{"compound": "orthorhombic TaRuRhPd intermetallic", "space_group": "Pmmm, orthorhombic", "method": "r2SCAN meta-GGA", "formation energy relative to the convex hull [meV/atom]": 50, "cohesion energy [eV atom⁻¹]": 6.36, "DOS at the Fermi level [per eV per atom]": 0.64, "unenhanced Sommerfeld coefficient γ [mJ/(mol K²)]": 6.00, "theoretical density [g cm⁻³]": 13.93, "formation energy with SOC [eV atom⁻¹]": -0.417}
{"compound": "tetragonal Ca2VPt3Si4 (calcium vanadium platinum silicide)", "space_group": "P-4m2, tetragonal", "method": "r2SCAN meta-GGA", "formation energy relative to the convex hull [meV/atom]": 43, "cohesion energy [eV atom⁻¹]": 5.35, "DOS at the Fermi level [per eV per atom]": 0.47, "unenhanced Sommerfeld coefficient γ [mJ/(mol K²)]": 11.2, "theoretical density [g cm⁻³]": 7.86, "formation energy with SOC [eV atom⁻¹]": -0.891}
{"compound": "cubic La4RuIn12 intermetallic", "space_group": "Im-3m, cubic", "method": "r2SCAN meta-GGA", "formation energy relative to the convex hull [meV/atom]": 0.0, "cohesion energy [eV atom⁻¹]": 3.56, "DOS at the Fermi level [per eV per atom]": 0.60, "unenhanced Sommerfeld coefficient γ [mJ/(mol K²)]": 24.1, "theoretical density [g cm⁻³]": 7.69}
{"compound": "YScZn10", "space_group": "Pmmm", "method": "r2SCAN meta-GGA", "formation energy relative to the convex hull [meV/atom]": 24, "cohesion energy [eV atom⁻¹]": 2.20, "DOS at the Fermi level [per eV per atom]": 0.30, "unenhanced Sommerfeld coefficient γ [mJ/(mol K²)]": 8.5, "theoretical density [g cm⁻³]": 6.78}